Calculated properties

LaRhP in I41md
functional: vdW-DF-cx
volume of the conventional unit cell: 244.0 Å³
number of formula units Z: 4

BiCs in P4/mmm
functional: GGA-PBE
volume of the conventional unit cell: 82.56 Å³
number of formula units Z: 1

Pd₁₆Co₂Ge₉ in Amm2
functional: r²SCAN
volume of the conventional unit cell: 805.1 Å³
number of atoms in the cell: 54
volume per atom: 14.91 Å³

C6H15N3O7 in P21
functional: HSE06+D3(BJ)
volume of the conventional unit cell: 537.9 Å³
number of atoms in the cell: 62
volume per atom: 8.676 Å³

Li3Ag2O4 in C2/m
functional: MACE-MPA-0 (machine-learned potential)
volume of the conventional unit cell: 206.1 Å³
number of atoms in the cell: 18

MoTaTi₂Si₄ in Pmm2
functional: LDA
volume of the conventional unit cell (Z = 1): 115.9 Å³

ScAgAl2 in P4/mmm
functional: r²SCAN
volume of the conventional unit cell (Z = 1): 70.44 Å³

SnAu₂Te₃ in Imm2
functional: r²SCAN+rVV10
volume of the conventional unit cell (12 atoms): 384.1 Å³

CdI2-type hafnium(IV) sulfide
functional: PET-MAD-S 1.6+D3(BJ) (machine-learned potential)
volume of the conventional unit cell (3 atoms): 67.08 Å³
volume per atom: 22.36 Å³

rhombohedral perovskite potassium metaniobate
functional: r²SCAN
volume of the conventional unit cell (hexagonal axes): 195.2 Å³
number of atoms in the cell: 15

ordered Mg₀.₅Zn₀.₅O in P3m1
functional: LDA+U
volume of the conventional unit cell (4 atoms): 45.86 Å³

Ag₂TeI₄ in I4/m
functional: optB88-vdW
volume of the conventional unit cell (Z = 2): 522.0 Å³